* Hf2TlC [P63/mmc]: r2SCAN meta-GGA occupied C 2p band center relative to the Fermi level -3.71 eV
* millerite-type NiSe: r2SCAN meta-GGA average QTAIM atomic volume of Ni 11.2 Å3, average QTAIM atomic volume of Se 20.9 Å3
* Pt9Ga2Sb [P4/mmm]: r2SCAN meta-GGA plasma energy ħω_p 2.41 eV, vF,rms 2.79 ×10⁵ m/s, ρλ 25.5 ×10⁻¹⁶ Ω m², ħω_p,min 2.14 eV, maximum plasma frequency 2.53 eV, product of resistivity and electron mean free path along the most favourable axis 23.9 ×10⁻¹⁶ Ω m²
* Mg3ScN3 [P63/mmc], Sn on Sc's site: the study of a defect in HSE06 (with r²SCAN's lattice and size correction) ionisation energy of the Sn donor (E_CBM − ED) from HSE06 0.46 eV, HSE06 defect acceptor level above the VBM 2.72 eV, depth of the deepest CTL from the closest band edge (HSE06 hybrid functional) 0.46 eV
* Ca2Al7 [R-3m], (10-11) facet: r2SCAN meta-GGA specific surface energy 0.9 J m⁻²
* BaAg2Sn2 [I4/mmm]: r2SCAN meta-GGA principal EFG component Vzz at the Sn site -15.7 ×10²¹ V/m², tin electric field gradient (EFG) asymmetry parameter 0.00
* Ba(BrO3)2 [C2/c]: r2SCAN meta-GGA electron occupation of the 5p subshell per barium atom 6.0, centre of gravity of the occupied Ba 5p states with respect to the top of the valence band -9.70 eV, electron occupation of the 4p subshell per bromine atom 2.4, centre of gravity of the occupied Br 4p states with respect to the top of the valence band -5.58 eV, electron occupation of the 2p subshell per oxygen atom 4.8, centre of gravity of the occupied O 2p states with respect to the top of the valence band -1.84 eV
* V2B3 [Cmcm], (001) in-plane biaxial strain of +2%: HSE06 hybrid DFT electronic DOS in a window of about ±0.2 eV centered on the Fermi energy 0.306 states/eV per atom, E_strained − E_unstrained 14.27 meV/atom, mean in-plane normal stress in the tension-positive convention 13.59 GPa
* Ba3BiRu2O9 [C2/c]: r2SCAN meta-GGA electron effective mass 25.00 m0
* Rb4AgAuP2 [C2/m]: r²SCAN+rVV10 principal EFG component Vzz at the Rb site -3.35 ×10²¹ V/m², rubidium electric field gradient (EFG) asymmetry parameter 0.46, Rb NQCC (absolute value) 10.8 MHz, highest ν_NQR(Rb) 5.59 MHz, principal EFG component Vzz at the Ag site -24.2 ×10²¹ V/m², silver electric field gradient (EFG) asymmetry parameter 0.15
* Ba3Nb4O12 [Im-3m], neutral niobium vacancy, relative to the pure elements, supercell of 38 atoms: HSE06 hybrid DFT (remark: doubtful: it includes the strain energy of another functional's geometry) energy of formation 7.3 eV
* Mg4HfIn7 [P-3m1]: r2SCAN meta-GGA Fermi-level density of states 0.46 per eV per atom
* W2Mn3Si [R-3m]: r2SCAN meta-GGA elastic constant C11 478 GPa, elastic constant C12 152 GPa, elastic constant C13 127 GPa, elastic constant C33 503 GPa, elastic constant C44 141 GPa, elastic constant C14 2.9 GPa
* MoNiGe [P-6m2]: HSE06 hybrid DFT elastic Debye temperature θD 404.5 K
* Li2VF5 [C2/c]: r²SCAN+U r2SCAN+U full-QHA orientation-averaged linear expansion coefficient αL(300 K) 29.5 ppm/°C, percentage of the positive CTE contribution offset by negative-Grüneisen modes at 300 K (r2SCAN+U) 0.00 %, minimum directional thermal expansion coefficient at 300 K (r2SCAN+U) 17.7 ppm/°C, maximum directional thermal expansion coefficient at 300 K (r2SCAN+U) 39.2 ppm/°C
* BaSrMnSe3 [Pnma], at 600 K: r²SCAN+rVV10 lattice contribution to the thermal conductivity parallel to a 0.59 W m⁻¹ K⁻¹, κL along b 1.1 W m⁻¹ K⁻¹, lattice thermal conductivity along the c axis 0.66 W m⁻¹ K⁻¹
* GdCoAl5 [P4/mmm]: r2SCAN meta-GGA plasma energy ħω_p 3.68 eV, vF,rms 6.05 ×10⁵ m/s, ρλ 23.0 ×10⁻¹⁶ Ω m², ħω_p,min 2.52 eV, maximum plasma frequency 4.15 eV, product of resistivity and electron mean free path along the most favourable axis 18.3 ×10⁻¹⁶ Ω m²
* Sc3Hf [Pmm2]: r2SCAN meta-GGA average Bader charge of Sc 0.85 e, average Bader charge of Hf -2.42 e
* glassy Co-P-Y (16 at.% P and 8 at.% Y, balance Co): r2SCAN meta-GGA (remark: a learned potential made the glass) mass density (ρ) 7.637 g/cm3, formation energy per atom -0.180 eV/atom
* ScTi2Ir3 [P4/mmm]: r2SCAN meta-GGA Re εr at 633 nm wavelength 16, imaginary relative permittivity (2nk) at 633 nm 35
* Ba2In2Sn [C2/m]: r2SCAN meta-GGA electron occupation of the 5p subshell per barium atom 6.0, occupied Ba 5p band center relative to the Fermi level -14.14 eV, electron occupation of the 5s subshell per indium atom 1.4, occupied In 5s band center relative to the Fermi level -5.34 eV, electron occupation of the 5p subshell per indium atom 2.6, occupied In 5p band center relative to the Fermi level -1.82 eV
* HfIr [Cmcm], (010) facet: r2SCAN meta-GGA work function φ 4.2 eV
* ScAgSe2 [R3m], +1.5% uniaxial strain along [0001]: N12-SX calculated smallest valence-to-conduction band gap at the same k-point 2.234 eV
* Y2AuIn8 [P4/mmm]: r2SCAN meta-GGA Y 4d partial density of states at the Fermi level per eV per Y atom 0.49, Au 5d partial density of states at the Fermi level per eV per Au atom 0.11, In 5s partial density of states at the Fermi level per eV per In atom 0.10, In 5p partial density of states at the Fermi level per eV per In atom 0.25